Ag2ZnIn2S5 (silver zinc indium sulfide) [Cm], In-on-Zn antisite (In_Zn), under the most favorable growth conditions for the defect / r²SCAN with HSE06 band edges / E_f(q = +1, EF = E_VBM) -0.61 eV / E_f(q = 0, EF = E_VBM) 0.61 eV
La2AgGaSe5 (lanthanum silver gallium selenide) [Cmc21] / r²SCAN+rVV10 / highest lattice vibrational frequency 276 1/cm / maximum longitudinal phonon frequency at the Gamma point 276 1/cm / average phonon wavenumber 124 1/cm / Debye temperature from the first moment of the phonon density of states 239 K / largest phonon band gap 15 1/cm / zero-point vibrational energy (ZPVE) 23.1 meV per atom
BaPd [Pnma] / r2SCAN meta-GGA / mean Bader basin volume V_Bader of Ba 29.3 Å3 / mean Bader basin volume V_Bader of Pd 31.8 Å3
InAlN2 (indium aluminum nitride) [Pmc21], (010) surface plane, InN-terminated, with Al beneath, from the bulk band edges / HSE06 hybrid DFT / surface ionization potential (IP) 5.86 eV
Hg2 Pb4 S1 Se4 Te1 [Cm] / PET-MAD-S 1.6 (machine-learned potential) (remark: without LO-TO splitting) / ω_max(Γ) 205 1/cm
NiBi2 [Pa-3], (001) surface, 9.7 Å film / DFT-LDA / electron work function 4.11 eV
amorphous Hf79Zr15Ba6 oxide / r²SCAN+rVV10 (remark: a learned potential made the glass; this method failed its lab check; its conductivities tend to be low) / harmonic Allen-Feldman heat conductivity at room temperature 0.813 W/m-K / thermal diffusivity (300 K) 0.329 mm²/s
Na2 Np1 O7 Te1 [Ama2] / r2SCAN meta-GGA / number of electrons in occupied 6d states per Np atom 1.6 / barycentre of the filled part of the Np 6d band referenced to the valence band edge Ev -3.94 eV / number of electrons in occupied 5f states per Np atom 3.6 / barycentre of the filled part of the Np 5f band referenced to the valence band edge Ev -1.79 eV / number of electrons in occupied 5s states per Te atom 0.7 / barycentre of the filled part of the Te 5s band referenced to the valence band edge Ev -9.72 eV